Computed values

Q: What does r2SCAN+rVV10 give for CuNbTe2 (P21/m, No. 11)?
A: The mean atomic volume is 22.3 Å³ per atom.